DFT results

compound  space group  functional  result
Mn2OCl2  I-4m2  r2SCAN+U+rVV10  unit cell volume (Z = 2) 199.7 Å³
BaCu2Se2  I4/mmm  r2SCAN  unit cell volume 215.0 Å³; number of atoms in the cell 10
Mo3Al4  I4/mmm  PBEsol  unit cell volume 210.7 Å³; number of atoms in the cell 14; volume per atom 15.05 Å³
Mg<sub>2</sub>CdZnO<sub>4</sub>  Pm, #6  PET-MAD-S 1.6 (machine-learned potential)  unit cell volume 102.6 Å³; number of formula units Z 1